We ran r²SCAN+rVV10 on P$_{4}$S$_{6}$ in P2$_{1}$/m and found that its phosphorus 3p occupation number per atom is 3.0, its sulfur 3p occupation number per atom is 4.4 and its normalized first moment of the occupied S 3p projected density of states about the VBM is -2.74 eV. We ran DFT (r2SCAN) on Ti$_{6}$VRh$_{5}$ in Cmmm and found that its titanium 3d occupation number per atom is 2.8, its DOS-weighted average of E − E$_{F}$ over occupied Ti 3d states is -2.54 eV, its vanadium 3d occupation number per atom is 4.2, its DOS-weighted average of E − E$_{F}$ over occupied V 3d states is -1.18 eV, its rhodium 4d occupation number per atom is 8.3 and its DOS-weighted average of E − E$_{F}$ over occupied Rh 4d states is -3.69 eV. We ran DFT (r2SCAN) on La$_{2}$AuS$_{4}$ in P2$_{1}$/c and found that its lanthanum 5d occupation number per atom is 1.8, its lanthanum 4f occupation number per atom is 0.2, its normalized first moment of the occupied La 4f projected density of states about the VBM is -1.52 eV, its gold 5d occupation number per atom is 9.5, its normalized first moment of the occupied Au 5d projected density of states about the VBM is -3.38 eV and its sulfur 3p occupation number per atom is 4.6. When NaMgSbTe$_{3}$ in P2$_{1}$/m is calculated with r²SCAN+rVV10, the antimony 5s occupation number per atom is 1.9, the normalized first moment of the occupied Sb 5s projected density of states about the VBM is -8.46 eV, the antimony 5p occupation number per atom is 2.7, the tellurium 5s occupation number per atom is 1.9, the normalized first moment of the occupied Te 5s projected density of states about the VBM is -10.56 eV and the tellurium 5p occupation number per atom is 4.8. When Tl$_{2}$ZnSnTe$_{4}$ in I-42m is calculated with r²SCAN+rVV10, the thallium 6s occupation number per atom is 1.9, the normalized first moment of the occupied Tl 6s projected density of states about the VBM is -4.95 eV, the thallium 6p occupation number per atom is 1.1, the zinc 3d occupation number per atom is 10, the normalized first moment of the occupied Zn 3d projected density of states about the VBM is -6.92 eV and the tin 5s occupation number per atom is 1.4. When TaNiTe$_{5}$ in Cmcm is calculated with r²SCAN+rVV10, the tellurium 5p occupation number per atom is 4.2 and the DOS-weighted average of E − E$_{F}$ over occupied Te 5p states is -3.19 eV. We ran DFT (r2SCAN) on Rb2SbO(OH)5 in P-1 and found that its rubidium 4p occupation number per atom is 6.0, its normalized first moment of the occupied Rb 4p projected density of states about the VBM is -8.73 eV, its antimony 5s occupation number per atom is 0.8, its normalized first moment of the occupied Sb 5s projected density of states about the VBM is -8.28 eV, its antimony 5p occupation number per atom is 1.2 and its normalized first moment of the occupied Sb 5p projected density of states about the VBM is -4.70 eV. We ran r²SCAN+U on MgMn$_{2}$(PO$_{4}$)$_{2}$F$_{2}$ in P-1 and found that its manganese 3d occupation number per atom is 4.8, its normalized first moment of the occupied Mn 3d projected density of states about the VBM is -3.33 eV, its phosphorus 3p occupation number per atom is 1.0, its normalized first moment of the occupied P 3p projected density of states about the VBM is -5.46 eV, its oxygen 2p occupation number per atom is 5.1 and its normalized first moment of the occupied O 2p projected density of states about the VBM is -3.28 eV.